First-principles data

Formula & Symmetry & Functional & Magnetic moment [μB/formula unit] \\
\hline
BiW2O6 & #123 & DFT (r2SCAN) & 0.00 \\
Fe3CuN & #221 & WC & 6.8 \\
BaFeO3 & #221 & DFT (r2SCAN) & 4.00 \\
NaAg3Ta4O12 & #161 & DFT (r2SCAN) & 0.00 \\